DFT results

[r²SCAN+rVV10] orthorhombic KZr₂Te₆ (Amm2, orthorhombic): magnetic moment = 0.00 μB per atom
[r2SCAN] cubic Pb₂Ni₂O₇ (Fd3̄m, cubic): magnetic moment = 0.18 μB per atom
[r²SCAN+U] triclinic RbPuF₅ (P1̄, triclinic): magnetic moment = 0.57 μB per atom
[r2SCAN] BaTiNiAs₂, (100) thin film, ~12 Å thick, outermost Ti replaced by Zr: magnetic moment = 0.10 μB per atom
[r2SCAN] TaIr4Sn (I4/mmm): magnetic moment = 0.00 μB per atom
[PBEsol] orthorhombic Co₄GaAlSn₂ (Pmmm, orthorhombic): magnetic moment = 0.31 μB per atom
[r²SCAN+U] layered lithium chromium oxide (R3̄m, rhombohedral): magnetic moment = 0.00 μB per atom
[HSE03] tetragonal Cs₂IrFCl₅(100) surface (I4mm, tetragonal), d_slab = 3.6 Å: magnetic moment = 0.11 μB per atom
[r2SCAN] orthorhombic TaVIr₂O₈ (Immm, orthorhombic): magnetic moment = 0.05 μB per atom
[LDA] fergusonite yttrium niobate (C2/c, monoclinic): magnetic moment = 0.00 μB per atom
[r2SCAN] orthorhombic Co₉Si (Imma, orthorhombic): magnetic moment = 1.64 μB per atom
[r2SCAN] rhombohedral CaMgMn₂O₄ (R3̄m, rhombohedral): magnetic moment = 0.00 μB per atom
[r2SCAN] cubic Mn₂TiSi (Fm3̄m, cubic): magnetic moment = 0.50 μB per atom
[PBEsol] cubic Cr₂MoFe (Fm3̄m, cubic) (remark: not the ground state): magnetic moment = 0.52 μB per atom
[r²SCAN+U] monoclinic K₃NpF₆ (P2₁/c, monoclinic): magnetic moment = 0.40 μB per atom
[r2SCAN] orthorhombic Tl₂TeS₃ (Pnma, orthorhombic): magnetic moment = 0.00 μB per atom